Computed values

When HgAlAsSe (space group R3m) is calculated with SevenNet-0+D3(BJ) (machine-learned potential), the cell volume V (hexagonal axes, 12 atoms) is 306.0 Å³ and the volume per atom is 25.50 Å³.
We ran MACE-MPA-0 (machine-learned potential) on Al₂TaNbO₈ (space group P1̄) and found that its cell volume V (24 atoms) is 249.8 Å³ and its volume per atom is 10.41 Å³.
When Hf₃VC₂N₂ (space group R3m) is calculated with r2SCAN, the cell volume V (hexagonal axes) is 269.8 Å³ and the number of atoms in the cell is 24.
When KPbF₃ (space group R3c) is calculated with r2SCAN, the cell volume V (hexagonal axes) is 576.9 Å³ and the number of atoms in the cell is 30.
We ran r2SCAN on InSiTe₃ (space group R3̄) and found that its cell volume V (hexagonal axes) is 987.0 Å³ and its number of formula units Z is 6.
We ran r2SCAN on Sr3Y2P4 (space group I4/mmm) and found that its cell volume V (Z = 2) is 487.8 Å³ and its volume per atom is 27.10 Å³.
We ran PBEsol on Ga₄Se₄TeS (space group Pmm2) and found that its cell volume V is 556.3 Å³ and its number of formula units Z is 2.
When Ga₄PSb₃ (space group P4̄3m) is calculated with r2SCAN, the cell volume V is 211.9 Å³, the number of formula units Z is 1 and the volume per atom is 26.49 Å³.
When Zn₄STe₂Se (space group Pm) is calculated with Stillinger-Weber (force field), the cell volume V is 398.0 Å³, the number of formula units Z is 2 and the volume per atom is 24.87 Å³.
When C₅H₉NO₃S (space group P1̄) is calculated with r2SCAN+rVV10, the cell volume V is 355.3 Å³ and the number of formula units Z is 2.
When GdOF (space group R-3m) is calculated with r2SCAN, the cell volume V (hexagonal axes) is 248.8 Å³, the number of formula units Z is 6 and the volume per atom is 13.82 Å³.
We ran LDA on rock salt RbBr and found that its cell volume V is 301.7 Å³, its number of atoms in the cell is 8 and its volume per atom is 37.72 Å³.
We ran HSE06 on MoCuAl (space group P4/nmm) and found that its cell volume V is 84.75 Å³, its number of atoms in the cell is 6 and its volume per atom is 14.12 Å³.
We ran r2SCAN on MgZn₃S₂Te₂ (space group P3m1) and found that its cell volume V is 197.8 Å³ and its number of formula units Z is 1.
When PbSnO3 (space group P6322) is calculated with r2SCAN, the cell volume V (20 atoms) is 348.4 Å³.
When ZnSiO₃ (space group R32) is calculated with rigid-ion Morse (force field), the cell volume V (hexagonal axes) is 268.6 Å³ and the number of formula units Z is 6.